Simulation summary

Formula  Space group  System  Method  Result
monoclinic ordered YAuSi0.25Ge0.75  Cm, monoclinic  -2.4% biaxial strain in the (010) plane  r2SCAN meta-GGA  average volume per atom 20.3 Å^3/atom
monoclinic Ta3TiCu6Ga2  Cm, monoclinic  -  vdW-DF-C09  electronic density of states near the Fermi level (within about 0.4 eV) 0.850 states/eV per atom
orthorhombic Hf2ZrO6  Imma, orthorhombic  -  HSE06 hybrid DFT  calculated E_gap 5.66 eV
hexagonal Ca(OH)I  P63mc, hexagonal  -  HSE06+D3  calculated Eg (direct) 4.51 eV; volumetric mass density 4.03 g/cm³; formation energy with respect to competing phases 28 meV/atom
MgCdZn2O4  R3m  -  HSEsol  calculated largest spacing between adjacent energy levels near the Fermi level 1.863 eV; calculated energy gap between occupied and unoccupied states 1.863 eV
tetragonal Mg4ZrZn5  P4/mmm, tetragonal  -  r2SCAN meta-GGA  Zr 4d PDOS at EF (states/eV/Zr atom) 0.93; Zn 3d PDOS at EF (states/eV/Zn atom) 0.005
cubic aluminum niobate  F-43m, cubic  -  HSE06+BSE  binding energy of the first direct exciton 2.869 eV; E_opt (first bright exciton) 4.184 eV; n at 589 nm including e–h interaction 1.614
hexagonal HoIrSn  P-62m, hexagonal  -  r2SCAN meta-GGA  (ρλ)_max (worst transport axis) 26.1 ×10⁻¹⁶ Ω m²
tetragonal BaMg2OsH8  P42/mmc, tetragonal  -  GW (G0W0@r²SCAN)  calculated E_gap 3.89 eV
Sc5Hf3N8  R-3m  (0001) surface, ending in half a plane of Sc over 4 N  r2SCAN meta-GGA  work function 3.55 eV
HfPd3–4H-SiC(000-1) interface  -  -  r2SCAN meta-GGA  interface energy 1.54 J m⁻²
hexagonal Gd2RhSi3  P6/mmm, hexagonal  -  r2SCAN meta-GGA  maximum atomic magnetic moment μ_max 7.12 Bohr magnetons; saturation magnetisation μ_0M_s 0.72 T; absolute spin polarisation at the Fermi level 5 %; energetic preference for ferromagnetism over the lowest-lying alternative ordering -10 meV per magnetic atom